Computed values

amorphous Sn0.9Mg0.1O1.9 on GaN by r2SCAN with hybrid band edges (remark: a learned potential made the glass) => hole barrier 1.122 eV